With r2SCAN shifted to the HSE06 gap, we obtain for triclinic Bi₂O₇Se (P1) a n(0) of 2.33, an ε_∞ of 5.45, a n at 589 nm of 2.76, a Δn (long-wavelength limit) of 0.273, a refractive-index anisotropy at 589 nm of 0.659 and an absorption threshold for vertical transitions at α = 1 μm⁻¹ of 1.84 eV. With r2SCAN+rVV10 shifted to the HSE06 gap, we obtain for monoclinic C₁₂H₆Cl₄ (C2/c) a n(0) of 1.85, an ε_∞ of 3.44, a n at 589 nm of 1.91, a Δn (long-wavelength limit) of 0.376, a refractive-index anisotropy at 589 nm of 0.424 and an Abbe number V_d of 20. With r2SCAN shifted to the HSE06 gap, we obtain for triclinic CuSr₂F₈ (P1̄) a n(0) of 1.66, an ε_∞ of 2.76, a n at 589 nm of 1.73, a Δn (long-wavelength limit) of 0.264, a refractive-index anisotropy at 589 nm of 0.315 and an Abbe number V_d of 11. Calculations on triclinic C₁₃H₁₆ClNOS (P1̄) with r2SCAN+rVV10 shifted to the HSE06 gap yield a n(0) of 1.75, an ε_∞ of 3.07, a n at 589 nm of 1.79, a Δn (long-wavelength limit) of 0.140, a refractive-index anisotropy at 589 nm of 0.151 and an Abbe number V_d of 28. Calculations on orthorhombic C₄N₄Te (P2₁2₁2₁) with r2SCAN+rVV10 shifted to the HSE06 gap yield a n(0) of 2.15, an ε_∞ of 4.64, a n at 589 nm of 2.42, a Δn (long-wavelength limit) of 0.354, a refractive-index anisotropy at 589 nm of 0.450 and an absorption threshold for vertical transitions at α = 1 μm⁻¹ of 2.27 eV. In experiments on SiC (phase not stated), the refractive index is 2.68 (average index). In experiments on SiC (α (4H or 6H)), the size of the birefringence is 0.043 (single crystal, at 589 nm). In experiments on SiC (α), the electronic permittivity is 6.7 (from n squared). Calculations on 51R-silicon carbide with r2SCAN shifted to the HSE06 gap yield a n(0) of 2.50, an ε_∞ of 6.25, a n at 589 nm of 2.57, a Δn (long-wavelength limit) of 0.041, a refractive-index anisotropy at 589 nm of 0.049 and an Abbe number V_d of 31. With r2SCAN+rVV10 shifted to the HSE06 gap, we obtain for triclinic C₉H₁₄Br₂O₂ (P1̄) a n(0) of 1.66, an ε_∞ of 2.77, a n at 589 nm of 1.68, a Δn (long-wavelength limit) of 0.076, a refractive-index anisotropy at 589 nm of 0.081 and an Abbe number V_d of 54. Calculations on orthorhombic CaAgTl₂Br₅ (Cmc2₁) with r2SCAN+rVV10 shifted to the HSE06 gap yield a n(0) of 2.07, an ε_∞ of 4.28, a n at 589 nm of 2.15, a Δn (long-wavelength limit) of 0.024, a refractive-index anisotropy at 589 nm of 0.030 and an Abbe number V_d of 19. Calculations on monoclinic C₉H₈N₂ (Pc) with r2SCAN+rVV10 shifted to the HSE06 gap yield a n(0) of 1.78, an ε_∞ of 3.17, a n at 589 nm of 1.84, a Δn (long-wavelength limit) of 0.292, a refractive-index anisotropy at 589 nm of 0.341 and an Abbe number V_d of 17. With r2SCAN+U shifted to the HSE06 gap, we obtain for trigonal Hf₂MnBa₃O₉ (P3̄m1) a n(0) of 2.17, an ε_∞ of 4.69, a n at 589 nm of 2.24, a Δn (long-wavelength limit) of 0.001, a refractive-index anisotropy at 589 nm of 0.002 and an Abbe number V_d of 21. Calculations on orthorhombic Ca₅Sb₂P (Pnma) with r2SCAN+rVV10 shifted to the HSE06 gap yield a n(0) of 3.16, an ε_∞ of 9.99, a n at 589 nm of 3.54, a Δn (long-wavelength limit) of 0.110, a refractive-index anisotropy at 589 nm of 0.454 and an absorption threshold for vertical transitions at α = 1 μm⁻¹ of 0.89 eV. With r2SCAN shifted to the HSE06 gap, we obtain for tetragonal Tc₃Sr₄O₁₀ (I4/mmm) a n(0) of 2.38, an ε_∞ of 5.64, a n at 589 nm of 2.55, a Δn (long-wavelength limit) of 0.080, a refractive-index anisotropy at 589 nm of 0.131 and an Abbe number V_d of 8.4. Calculations on cubic VNa₆O₅Br (F4̄3m) with r2SCAN shifted to the HSE06 gap yield a n(0) of 1.67, an ε_∞ of 2.78, a n at 589 nm of 1.70, an Abbe number V_d of 27, an absorption threshold for vertical transitions at α = 1 μm⁻¹ of 4.15 eV and a computed excess of the optical onset over the energy gap of 0.03 eV. With r2SCAN+rVV10 shifted to the HSE06 gap, we obtain for La7RuCl12 (R-3) a n(0) of 3.40, an ε_∞ of 11.6, a n at 589 nm of 1.75, a Δn (long-wavelength limit) of 1.697, a refractive-index anisotropy at 589 nm of 0.106 and an absorption threshold for vertical transitions at α = 1 μm⁻¹ of 0.41 eV. Calculations on orthorhombic Ag₂YTmTe₄ (Cmm2) with r2SCAN+rVV10 shifted to the HSE06 gap yield a n(0) of 3.07, an ε_∞ of 9.42, a n at 589 nm of 3.72, a Δn (long-wavelength limit) of 0.093, a refractive-index anisotropy at 589 nm of 0.080 and an absorption threshold for vertical transitions at α = 1 μm⁻¹ of 1.94 eV. Calculations on rhombohedral CuRb₃Cs₂Sb₂ (R3̄m) with r2SCAN+rVV10 shifted to the HSE06 gap yield a n(0) of 2.52, an ε_∞ of 6.37, a n at 589 nm of 3.41, a Δn (long-wavelength limit) of 0.280, a refractive-index anisotropy at 589 nm of 0.832 and an absorption threshold for vertical transitions at α = 1 μm⁻¹ of 2.06 eV. Calculations on monoclinic AgScS₂O₈ (C2/m) with r2SCAN shifted to the HSE06 gap yield a n(0) of 1.66, an ε_∞ of 2.77, a n at 589 nm of 1.68, a Δn (long-wavelength limit) of 0.018, a refractive-index anisotropy at 589 nm of 0.019 and an Abbe number V_d of 57. Calculations on Ba2IrH5 (I4mm) with r2SCAN shifted to the HSE06 gap yield a n(0) of 2.76, an ε_∞ of 7.64, a n at 589 nm of 2.22, a Δn (long-wavelength limit) of 0.378, a refractive-index anisotropy at 589 nm of 0.494 and an absorption threshold for vertical transitions at α = 1 μm⁻¹ of 0.80 eV. Calculations on rhombohedral AgOTf (R3̄) with r2SCAN+rVV10 shifted to the HSE06 gap yield a n(0) of 1.58, an ε_∞ of 2.51, a n at 589 nm of 1.60, a Δn (long-wavelength limit) of 0.036, a refractive-index anisotropy at 589 nm of 0.035 and an Abbe number V_d of 60. Calculations on trigonal NbLiCsCl₆ (P3̄1c) with r2SCAN+rVV10 shifted to the HSE06 gap yield a n(0) of 1.76, an ε_∞ of 3.08, a n at 589 nm of 1.71, a Δn (long-wavelength limit) of 0.007, a refractive-index anisotropy at 589 nm of 0.078 and an absorption threshold for vertical transitions at α = 1 μm⁻¹ of 1.70 eV. With r2SCAN shifted to the HSE06 gap + SOC, we obtain for tetragonal Ga₂BiS₄ (P4/nnc) a n(0) of 2.63, an ε_∞ of 6.90, a n at 589 nm of 2.95, a Δn (long-wavelength limit) of 0.033, a refractive-index anisotropy at 589 nm of 0.002 and an absorption threshold for vertical transitions at α = 1 μm⁻¹ of 2.57 eV. With r2SCAN shifted to the HSE06 gap, we obtain for orthorhombic SnB₂S₄ (Cccm) a n(0) of 2.74, an ε_∞ of 7.50, a n at 589 nm of 2.99, a Δn (long-wavelength limit) of 0.109, a refractive-index anisotropy at 589 nm of 0.188 and an absorption threshold for vertical transitions at α = 1 μm⁻¹ of 2.87 eV. Calculations on trigonal NpAlCaO₆ (P3̄1c) with r2SCAN shifted to the HSE06 gap yield a n(0) of 2.07, an ε_∞ of 4.30, a n at 589 nm of 2.16, a Δn (long-wavelength limit) of 0.175, a refractive-index anisotropy at 589 nm of 0.197 and an Abbe number V_d of 15. With r2SCAN shifted to the HSE06 gap, we obtain for AgBeF3 (C2/c) a n(0) of 1.53, an ε_∞ of 2.33, a n at 589 nm of 1.54, a Δn (long-wavelength limit) of 0.034, a refractive-index anisotropy at 589 nm of 0.037 and an Abbe number V_d of 65.